Calculated properties

CeNiAs(0001) surface [P-6m2, No. 187], terminated by a half layer of Ce, with NiAs beneath by r2SCAN => local magnetic moment of the topmost Ce atoms 1.05 μB
AgCuNi2F8(1 1 0) surface [Cmmm, No. 65], terminated by a half layer of AgCu, with 2 F beneath by r2SCAN => local magnetic moment of the topmost Ag atoms 0.47 μB, local magnetic moment of the topmost Cu atoms 0.73 μB, local magnetic moment of the topmost Ni atoms 1.65 μB
GdAl2Si2(0001) surface [P-3m1, No. 164], Al-terminated, with Si beneath by r2SCAN => local magnetic moment of the topmost Gd atoms 7.12 μB
RbTiBr3(0 1 0) surface [P-1, No. 2], RbBr-terminated, with 2 Br beneath by r²SCAN+U+rVV10 => local magnetic moment of the topmost Ti atoms 1.57 μB
β-ReCl4(0 0 1) surface [P2/c, No. 13], Cl-terminated, with Cl and Cl beneath by r²SCAN+rVV10 => local magnetic moment of the topmost Re atoms 1.27 μB
CoNi8(1 1 0) surface [I4/mmm, No. 139], terminated by 3 Ni, with CoNi2 beneath by r2SCAN => local magnetic moment of the topmost Ni atoms 0.85 μB, local magnetic moment of the topmost Co atoms 2.08 μB
Rh2MnGa(1 1 0) surface [Fm-3m, No. 225], Rh2MnGa-terminated, with Rh2MnGa beneath by r2SCAN => local magnetic moment of the topmost Mn atoms 4.07 μB
Mn4CoAl5(1 0 5) surface [P4/mmm, No. 123], Mn4CoAl5-terminated, with Mn4CoAl5 beneath by r2SCAN => local magnetic moment of the topmost Mn atoms 3.70 μB, local magnetic moment of the topmost Co atoms 1.02 μB